First-principles data

| Crystal | Symmetry | Method | B0 [GPa] |
|---|---|---|---|
| SnLa4AsTe2 | P2/m | MACE-MPA-0 (machine-learned potential) | 51 |
| CuRh2Ba2 | Immm | r2SCAN | 52 |
| Zn6IrNiBa2 | R-3m | r2SCAN | 63 |
| Bi4Ba3O | P2_1/c | r²SCAN+rVV10 | 29 |
| La3AlTiS7 | P63 | r2SCAN | 59 |
| Al2GaBa2 | C2/m | r2SCAN | 31 |
| Bi7La2O14 | P1 | r²SCAN+rVV10 | 43 |
| MnTi2Se6 | C2/m | r²SCAN+rVV10 | 34 |
| SnAuF6 | P-1 | r²SCAN+rVV10 | 36 |
| monoclinic CsSnCl3 | P21/c | r²SCAN+rVV10 | 12 |
| InRh2As | P2_1 | r²SCAN+rVV10 | 127 |
| lanthanum metaborate | P6_3 | r2SCAN | 144 |
| BiMgBaH | P3m1 | PBEsol | 33 |
| Sc4AgIn3 | P4/mmm | r2SCAN | 75 |
| Al2Mg2Te2S3 | P-3m1 | r²SCAN+rVV10 | 36 |
| SnZn2Zr | P4/mmm | r2SCAN | 103 |